Calculated properties

CoCs2Cl4 (Pnma) by r²SCAN+U+rVV10 → elastic modulus c11 32.5 GPa, elastic modulus c12 10.8 GPa, elastic modulus c13 9.9 GPa, elastic modulus c22 29.3 GPa, elastic modulus c23 9.1 GPa, elastic modulus c33 25.8 GPa
NiAgIn (Cmcm) by r²SCAN → elastic modulus c44 31.2 GPa, elastic modulus c55 58.8 GPa, elastic modulus c66 32.0 GPa
Zn7Ag3 (C2/m) by r²SCAN → elastic modulus c11 153 GPa, elastic modulus c12 91.5 GPa, elastic modulus c13 59.9 GPa, elastic modulus c22 120 GPa, elastic modulus c23 93.6 GPa, elastic modulus c33 151 GPa
Ba4PdI4 (C2/m) by r²SCAN+rVV10 → elastic modulus c11 24.4 GPa, elastic modulus c12 10.1 GPa, elastic modulus c13 5.9 GPa, elastic modulus c22 27.5 GPa, elastic modulus c23 5.1 GPa, elastic modulus c33 36.0 GPa
Cu2BaSi (Pmmn) by r²SCAN → elastic modulus c44 17.3 GPa, elastic modulus c55 20.4 GPa, elastic modulus c66 31.2 GPa
CdAg2O4 (I41/amd) by r²SCAN → elastic modulus c11 149 GPa, elastic modulus c12 38.7 GPa, elastic modulus c13 40.5 GPa, elastic modulus c33 76.0 GPa, elastic modulus c44 12.4 GPa, elastic modulus c66 0.3 GPa
La6P3Se2S (C2/m) by r²SCAN+rVV10 → elastic modulus c44 78.5 GPa, elastic modulus c55 36.8 GPa, elastic modulus c66 32.2 GPa, elastic modulus c15 22.1 GPa, elastic modulus c25 -11.6 GPa, elastic modulus c35 -8.5 GPa
AlGaMnSe4 (I-4) by r²SCAN+rVV10 → elastic modulus c16 1.5 GPa
La3Ag4Sn2 (C2/m) by r²SCAN → elastic modulus c44 34.7 GPa, elastic modulus c55 27.1 GPa, elastic modulus c66 30.0 GPa, elastic modulus c15 -15.3 GPa, elastic modulus c25 -9.8 GPa, elastic modulus c35 -17.6 GPa
C14H8AgN5 (C2/c) by r²SCAN+rVV10 → elastic modulus c44 4.4 GPa, elastic modulus c55 25.8 GPa, elastic modulus c66 5.7 GPa, elastic modulus c15 11.3 GPa, elastic modulus c25 7.5 GPa, elastic modulus c35 36.6 GPa
C11H10AgN3O3 (P2/c) by r²SCAN+rVV10 → elastic modulus c44 3.9 GPa, elastic modulus c55 13.0 GPa, elastic modulus c66 -0.2 GPa, elastic modulus c15 6.2 GPa, elastic modulus c25 -1.6 GPa, elastic modulus c35 5.8 GPa
SnLaCa2N (P4/mmm) by r²SCAN → elastic modulus c11 126 GPa, elastic modulus c12 34.5 GPa, elastic modulus c13 33.0 GPa, elastic modulus c33 147 GPa, elastic modulus c44 52.2 GPa, elastic modulus c66 60.6 GPa